Formula, Symmetry, Functional, Volume [Å³ per atom]
Ca2CrMoO6, P21/c, r²SCAN+U, 11.3